Simulation summary

formula	space group	system	theory	result
FeNb2O6 (010)	C2/m, monoclinic	t_film = 7.5 Å	r2SCAN	largest spin moment on one atom 3.511 μB
Fe3Se4S2	Pm, monoclinic	-	r2SCAN	bulk over shear modulus 1.22; longitudinal sound speed 6.52 km/s; transverse sound speed 4.07 km/s; mean sound speed 4.49 km/s; Debye temperature 536 K; minimum lattice thermal conductivity 1.3 W/(m K)